Crystal	Symmetry	Theory	Result
S	Cmme	PET-OMAD-S+D3(BJ) (machine-learned potential)	conventional cell volume 164.9 Å³; number of atoms in the cell 8
tetragonal intermetallic WIrRhAl	I4/mmm	r²SCAN	conventional cell volume (Z = 4) 224.3 Å³
rhombohedral Pb2STe	R-3m	PET-OMAD-S (machine-learned potential)	conventional cell volume (hexagonal axes) 353.1 Å³; number of formula units Z 3; volume per atom 29.43 Å³
B2 CoAl	Pm-3m	HSE06	conventional cell volume (2 atoms) 22.16 Å³; volume per atom 11.08 Å³
monoclinic ordered Zr0.25Ti0.75O2	Cm	r²SCAN	conventional cell volume (24 atoms) 303.2 Å³
hcp Ca	P63/mmc	MEAM (force field)	conventional cell volume 87.02 Å³; number of atoms in the cell 2
hexagonal NbCrSi (niobium chromium silicide)	P-62m	r²SCAN	conventional cell volume 132.0 Å³; number of formula units Z 3; volume per atom 14.67 Å³
PdAuSb8	C222	GGA-PBE	conventional cell volume 531.7 Å³; number of formula units Z 2